{"formula": "LuScS2Cl2", "sg": "#25", "xc": "DFT-HSE06", "calculated direct gap Eg^dir [eV]": 3.31, "calculated Eg (with SOC) [eV]": 3.18}
{"formula": "RuTa2(P2O7)3", "sg": "#14", "xc": "DFT-HSE06", "calculated direct gap Eg^dir [eV]": 1.32, "calculated Eg (with SOC) [eV]": 1.15, "calculated smallest same-k valence-to-conduction gap with SOC [eV]": 1.17}
{"formula": "ordered Sn0.5Ge0.5O2", "sg": "#13", "xc": "DFT-HSE06", "calculated direct gap Eg^dir [eV]": 3.53}
{"formula": "Rb2MoSe2S", "sg": "#12", "xc": "r²SCAN+rVV10", "calculated direct gap Eg^dir [eV]": 0.56}